| Compound | Theory | Remark | Result | experiment |
|---|---|---|---|---|
| cubic PbS(100) on a cubic GaSb(110) substrate | r²SCAN+rVV10 | - | work of separation 0.496 J/m²; shortest distance across 2.40 Å | - |
| Ir(111) on Al2O3(0001) (corundum structure) | r²SCAN+rVV10 | this method failed a lab check: a work of adhesion's change between two substrates | work of separation 1.11 J/m²; work of adhesion (at most twice the metal's surface energy) 1.11 J/m²; contact angle 128 degrees | - |
| orthorhombic Nb2B3(010) on a rhombohedral Bi2Te3(0001) substrate | r²SCAN+rVV10 | this method failed a lab check: work of separation | work of separation 2.16 J/m² | - |
| orthorhombic Ca2Sn(001) on a tetragonal BaO2(001) substrate | r²SCAN+rVV10 | - | work of separation 2.16 J/m²; shortest distance across 2.06 Å; interface dipole -0.07 eV | - |
| P63/mmc V2AlC(0001) on R-3c InF3(11-20), fit 3 | r²SCAN+rVV10 | this method failed a lab check: work of separation | work of separation 3.13 J/m² | - |
| rhombohedral CdCN2(11-20) on a monoclinic XeF4(10-2) substrate | r²SCAN+rVV10 | - | work of separation 0.653 J/m²; shortest distance across 2.08 Å; interface dipole -1.90 eV | - |
| orthorhombic PbZrO3(001) on an orthorhombic SrN6(001) substrate | r²SCAN+rVV10 | - | work of separation 0.902 J/m²; shortest distance across 2.40 Å; interface dipole -1.08 eV | - |
| rhombohedral Ba2NF(10-14) on an α-Nd2S3(100) substrate | r²SCAN+rVV10 | - | work of separation 1.12 J/m²; shortest distance across 2.23 Å; interface dipole -2.65 eV | - |
| cubic ScPt(110) on a L-Mg2NF(101) substrate | r²SCAN+rVV10 | this method failed a lab check: work of separation | work of separation 1.26 J/m² | - |
| Co(0001) on ZrO2(001) (tetragonal zirconia structure) | r²SCAN+rVV10 | this method failed a lab check: a work of adhesion's change between two substrates | work of separation 1.36 J/m²; work of adhesion (at most twice the metal's surface energy) 1.36 J/m²; contact angle 118 degrees | Co on ZrO2: work of adhesion = 1.26 J/m² (liquid metal, in Ar + H2, sessile drop contact angle) |
| tetragonal WSi2(101) on a tetragonal Ba2ZrO4(001) substrate | r²SCAN+rVV10 | this method failed a lab check: work of separation | work of separation 1.35 J/m² | - |
| Fd-3m ZnGa2O4(110) on F-43m ZnSe(110) | r²SCAN+rVV10 | - | work of separation 1.00 J/m²; shortest distance across 1.97 Å; interface dipole -0.105 eV | - |
| tetragonal Sn(110) on a cubic TaC(100) substrate | r²SCAN+rVV10 | - | work of separation 1.11 J/m²; shortest distance across 2.39 Å; contact potential 0.870 eV | - |
| orthorhombic Hf3AlN(001) on a monoclinic Ir4Si5(100) substrate | r²SCAN+rVV10 | - | work of separation 3.49 J/m²; shortest distance across 2.33 Å; contact potential -0.603 eV | - |
| P-4m2 AlInAs2(001) [zincblende (100)] on I4/mcm Ba3TiS5(001) | r²SCAN+rVV10 | - | work of separation 0.86 J/m²; shortest distance across 2.38 Å; interface dipole 1.08 eV | - |
| hexagonal Re(10-10) on a tetragonal La2O2Te(103) substrate | r²SCAN+rVV10 | this method failed a lab check: work of separation | work of separation 2.04 J/m² | - |
| Fm-3m Fe3Si(111) on Fm-3m CaF2(111) | r²SCAN+rVV10 | this method failed a lab check: work of separation | work of separation 1.18 J/m² | - |
| hexagonal Ti3Se4(11-20) on an orthorhombic IrGe(101) substrate | r²SCAN+rVV10 | - | work of separation 1.32 J/m²; shortest distance across 2.38 Å; contact potential -0.51 eV | - |
| orthorhombic Na2S5(110) on an orthorhombic MgGeN2(010) substrate | r²SCAN+rVV10 | - | work of separation 0.80 J/m²; shortest distance across 1.72 Å; interface dipole -1.00 eV | - |
| P-3m1 ZrTe2(0001) on Pm-3m Ca3BiN(110) | r²SCAN+rVV10 | this method failed a lab check: work of separation | work of separation 0.82 J/m² | - |
| cubic CdTe(110) on a cubic GaN(110) substrate | r²SCAN+rVV10 | - | work of separation 0.85 J/m²; shortest distance across 2.27 Å; interface dipole -0.24 eV | - |
| tetragonal SrNb4O6(001) on a tetragonal NbPd3(001) substrate | r²SCAN+rVV10 | - | work of separation 1.97 J/m²; shortest distance across 2.13 Å; contact potential -1.43 eV | - |
| cubic LaH2(111) on a β′-TaRu(101) substrate | r²SCAN+rVV10 | - | work of separation 2.32 J/m²; shortest distance across 1.74 Å; contact potential -2.05 eV | - |
| R-3m NaLuS2(10-14) on P31c Si3N4(10-10) | r²SCAN+rVV10 | - | work of separation 1.40 J/m²; shortest distance across 2.12 Å; interface dipole -0.167 eV | - |